hybrid DFT (HSE06) run on Li2HgGeS2Se2 in C2 finished: volume of the unit cell = 366.0 Å³, number of formula units Z = 2
DFT (r2SCAN) run on MgAl2GeN4 in Pc finished: volume of the unit cell = 176.5 Å³, number of atoms in the cell = 16
Stillinger-Weber (force field) run on Cd5Se2Te3 in Cm finished: volume of the unit cell = 626.6 Å³, number of formula units Z = 2
DFT (r2SCAN) run on V2OS2 in I4/mmm finished: volume of the unit cell = 172.7 Å³, number of formula units Z = 2
DFT (r2SCAN) run on Ni26Bi15S16 in Pm finished: volume of the unit cell = 1024 Å³, number of formula units Z = 1
OFR2 run on InAl3PSb3 in Pmm2 finished: volume of the unit cell = 222.9 Å³, number of atoms in the cell = 8
DFT (r2SCAN) run on BaMg2Te3 in Cmcm finished: volume of the unit cell = 775.9 Å³, number of formula units Z = 4
DFT (r2SCAN) run on La6ReO12 in R-3 finished: volume of the unit cell (hexagonal axes, 57 atoms) = 912.6 Å³
DFT (PBEsol) run on CaAg2Sn2 in Fmmm finished: volume of the unit cell (20 atoms) = 475.2 Å³, volume per atom = 23.76 Å³
SevenNet-l3i5 (machine-learned potential) run on trigonal Na3InCl6 finished: volume of the unit cell (Z = 2) = 534.6 Å³
DFT (r2SCAN) run on Zn3STe2 in P1 finished: volume of the unit cell (Z = 2) = 276.8 Å³
r²SCAN+rVV10 run on Hf5ZrFeSn2 in Amm2 finished: volume of the unit cell = 368.9 Å³, number of atoms in the cell = 18, volume per atom = 20.49 Å³